formula, symmetry, system, theory, remark, result
ScGa3N4, #8, -, HSE06 hybrid DFT, -, net spin moment 0.00 μ_B/atom
AgGaPoSe, #24, -, r2SCAN+rVV10, -, hole effective mass along [100] 0.52 m_e; hole eff. mass (c direction) 0.56 m_e; hole mass along the b-axis 1.3 m_e
Cs2SrF4, #139, -, "TDDFT on the F centre (PBE0, in an embedded cluster)", -, average TD-DFT excitation energy of the F-center absorption band 2.56 eV; position of the lowest-energy component of the F-center band from time-dependent DFT 2.31 eV; F-band splitting from TDDFT 0.77 eV
Rb2K3LiO2Te, #25, -, DFT (PBEsol), -, elastic Debye temperature θ_D 182.6 K
Mg (10-10) [P63/mmc]/Ba4As2O (001) [I4/mmm] interface, -, -, r2SCAN+rVV10, this method failed a lab check: work of separation, separation work 0.972 J m⁻²
CuAlTe2 (copper aluminum telluride), #6, external pressure of 2 GPa, PET-OMAD-S+D3(BJ) (machine-learned potential), -, atomic volume 21.9 Å³ per atom
SeO2 (selenium(IV) oxide), #19, hole-type charge carriers, r2SCAN+SOC, "The holes are so heavy that they may hop rather than move in bands, which the calculation assumes", peak τ-scaled power factor σS²/τ at 300 K 29 ×10¹⁰ W/(m K² s); peak τ-scaled power factor σS²/τ at 600 K 38 ×10¹⁰ W/(m K² s); peak τ-scaled power factor σS²/τ at 900 K 37 ×10¹⁰ W/(m K² s)
La4AgC, C2/c, -, r2SCAN meta-GGA, -, "color coordinate L* 77; CIELAB red-green coordinate a* -1; yellowness (b*) 5; CIE 1976 a,b chroma 5"
CaFeOS, P21, +1.2% biaxial strain in the (100) plane, r2SCAN+rVV10, -, maximum local spin moment 3.219 μB
C14H8Cl4N2OS, #2, -, r2SCAN+rVV10, -, EFG V_zz (O) 16.9 ×10²¹ V/m²; EFG asymmetry parameter η at the O site 0.64; magnitude of the O quadrupole coupling constant 10.5 MHz; O NQR frequency ν_NQR (highest line) 2.94 MHz; EFG V_zz (S) -17.6 ×10²¹ V/m²; EFG asymmetry parameter η at the S site 0.14
La8Mg2In, C2/m, -, r2SCAN meta-GGA, -, lanthanum 5d density of states at the Fermi energy per eV per lanthanum atom 1.03; lanthanum 4f density of states at the Fermi energy per eV per lanthanum atom 0.11; indium 5s density of states at the Fermi energy per eV per indium atom 0.042; indium 5p density of states at the Fermi energy per eV per indium atom 0.50
Ti2AuC, R-3m, -, r2SCAN meta-GGA, -, elastic constant C11 284 GPa; elastic constant C12 97.5 GPa; elastic constant C13 117 GPa; elastic constant C33 314 GPa; elastic constant C44 75.8 GPa; elastic constant C14 36.3 GPa
NaOsAsO6, C2, -, r2SCAN shifted to the HSE06 gap, -, static refractive index n(0) 2.40; ε_∞ 5.74; real part of the complex refractive index at 589 nm 2.08; birefringence Δn at long wavelengths 0.643; birefringence at 589 nm 0.305; optical absorption edge at 1 μm⁻¹ (direct transitions only) 1.92 eV
Sr2Au2Zn, #12, -, r2SCAN meta-GGA, -, strontium 4d density of states at the Fermi energy per eV per strontium atom 0.55; gold 5d density of states at the Fermi energy per eV per gold atom 0.041; zinc 3d density of states at the Fermi energy per eV per zinc atom 0.004
AlB3As4, #160, with the lattice vectors of AlB3P4, DFT (PBEsol), -, density of states within about 0.2 eV of the Fermi energy 0.142 states/eV per atom
Hf2AuAl3, Fmmm, -, r2SCAN meta-GGA, -, "color coordinate L* 76; CIELAB red-green coordinate a* 1; yellowness (b*) 0.00; CIE 1976 a,b chroma 1"
Cs2K2HgAs2, #166, "neutral missing Cs atom, 28-atom cell, μ_i = μ_i(pure element)", vdW-DF-cx, doubtful: it includes the strain energy of another functional's geometry, E_form 1.98 eV
MgCN2, R-3m, Ce on Mg's site, HSE06 hybrid DFT, -, trap level E_t − E_v (+1/+2) 0.32 eV; trap depth E_c − E_t (+1/+2) 4.76 eV
Rb2WO4 (dirubidium tungstate), #12, H in an interstitial position, r2SCAN with HSE06 band edges, -, "zero-phonon energy for hole capture at a centre of charge -1 3.72 eV; d_FC (hole capture, initial charge state -1) 1.71 eV; free-to-bound emission peak (radiative hole capture, initial q = -1) 2.01 eV; FWHM at 300 K of the luminescence from hole capture by a centre of charge -1 0.74 eV"
Ba4ZnIn3, #123, -, r2SCAN meta-GGA, -, barium 5d density of states at the Fermi energy per eV per barium atom 0.59; zinc 3d density of states at the Fermi energy per eV per zinc atom 0.003; indium 5s density of states at the Fermi energy per eV per indium atom 0.047; indium 5p density of states at the Fermi energy per eV per indium atom 0.93
TiTaMo, #129, -, r2SCAN meta-GGA, -, atomic volume 16.8 Å³ per atom
BaCu2Si2O7, #62, oxygen 1s core state, HSE06 hybrid DFT, -, binding energy E_B (E_VBM = 0) 527.66 eV
P-6m2 TaN(10-10) on Fm-3m Cs2TeCl6(100), -, -, r2SCAN+rVV10, this method failed a lab check: work of separation, separation work 0.19 J m⁻²
Ni4Cu3Al, #139, -, EAM (force field), doubtful: it relaxed to a cell whose proportions differ from the given one's by over 8%, softest optical mode frequency at q = 0 (negative if unstable) 130.6 1/cm
RbK2RuO4, I-4, -, HSE06 hybrid DFT, -, calculated energy band gap 2.31 eV
Au4Ge, I-42m, -, HSE06 hybrid DFT, -, density of states within about 0.2 eV of the Fermi energy 0.083 states/eV per atom
zircon-type ZrSiO4, -, "v_O-mediated N_O diffusion, 1+ charge state", r2SCAN meta-GGA, "In r2SCAN a form with the empty site further from the guest, or the host further rearranged, lies up to 0.5 eV below the lowest compact form; The r2SCAN search in 96 sites also met a path whose top is at only about 1.8 eV; this method missed its lab check", E_m along [1 0 0] 2.08 eV
HfMnAs2, #164, -, HSE06 hybrid DFT, -, calculated energy band gap 0.00 eV
12R-Rb2LiFeF6, #166, -, r2SCAN+U, -, "volume dependence of the magnetic moment, ∂ln m/∂ln V 0.00; bulk modulus B 45.7 GPa"
TaWReSe6, #1, -, HSE06+D3, -, net spin moment 0.00 μ_B/atom
Cs2LiCrH6, #164, -, r2SCAN meta-GGA, -, EFG V_zz (H) 0.59 ×10²¹ V/m²; EFG asymmetry parameter η at the H site 0.25; magnitude of the H quadrupole coupling constant 0.041 MHz; H NQR frequency ν_NQR (highest line) 0.033 MHz
CdZnSi2As4, #82, -, r2SCAN meta-GGA, -, elastic constant C16 0.1 GPa